Crystal; Symmetry; Functional; Result
orthorhombic lithium thulium oxide; #62; r²SCAN; "energy separation between the two lowest conduction bands 0.01 eV; hole eff. mass 2.7 m0; hole DOS effective mass 4.0 m0; effective density of states in the valence band at 300 K 2e+20 cm^-3"
hexagonal LaH₃S₃O₁₂; #173; r²SCAN; "energy separation between the two lowest conduction bands 0.00 eV; hole eff. mass 7.4 m0; hole DOS effective mass 9.0 m0; effective density of states in the valence band at 300 K 6.8e+20 cm^-3; energy separation ΔE to the next valence band 0.00 eV"